DFT results

Mn3SbTe2 (P63/mmc) by r²SCAN → magnetic moment 4.03 μB per formula unit
IrSi₄As₂ (Cm) by r²SCAN → total spin moment per formula unit 0.00 μB
Mo₈Zr₇GaO₃₂ (C2) by HSE06 → total magnetic moment 15.00 μB per formula unit
Cr₈GaZn₃S₁₆ (R3m) by r²SCAN → net magnetic moment 24.19 μB/formula unit
Ga₂Cu₄O₇ (P6₃/mmc) by PBE+D4+U (remark: another spin order may be lower) → total spin moment 4.01 μB per formula unit
Ga₂CoFe₅ (Pbam) by r²SCAN → total magnetic moment 14.28 μB/formula unit
Li₃GeSb₃Te₇ (R3) by r²SCAN → net moment per formula unit 0.00 μB
TbOs2Si2 (I4/mmm) by HSE06 → magnetic moment per formula unit 0.00 μB
Tl₄I₃Br (Pm3̄m) by HSE06+D3 → magnetic moment 0.00 μB/formula unit
MnCoNiAl (P4mm) by r²SCAN (remark: another spin order may be lower) → magnetic moment per formula unit 4.95 μB
ReCs₂Br₄Cl₂ (C2/m) by r2SCAN+rVV10 → net moment 0.00 μB/formula unit
Fe₄MoTa (P3̄m1) by PBEsol (remark: doubtful) → magnetic moment 1.83 μB per formula unit
Sc2Ir2B (Cmcm) by r²SCAN → net magnetic moment 0.00 μB per formula unit
CuAl2O3(OH) (Cm) by r2SCAN+D4 → net moment 0.00 μB/formula unit
Mo₄VS₄Se₆ (P3m1) by MGGAC (remark: another spin order may be lower) → net moment per formula unit 1.11 μB
H₃AsO₄ (P2₁) by r²SCAN → net magnetisation per formula unit 0.00 μB
Ba2Hf6N9 (P-31m) by r²SCAN → net magnetic moment 0.00 μB/formula unit
GaFeU (P6̄2m) by LDA → total spin moment 0.00 μB/formula unit
ZnBiO₂Br (P4mm) by optB86b-vdW → total magnetic moment 0.00 μB/formula unit
Ca2Ta5C6 (R-3m) by r²SCAN → total magnetic moment 0.00 μB/formula unit
Li₂CoSiO₄ (lithium cobalt silicate) (Pna2₁) by r2SCAN+U → net magnetic moment 0.00 μB/formula unit
Ga₂MgGeN₄ (I4̄2m) by HSE06 → net magnetic moment 0.00 μB/formula unit
NbCaO₂F (Pbcm) by r²SCAN → net moment 0.00 μB/formula unit
Ba2Pd2Pb (Immm) by r²SCAN → net magnetic moment 0.00 μB/formula unit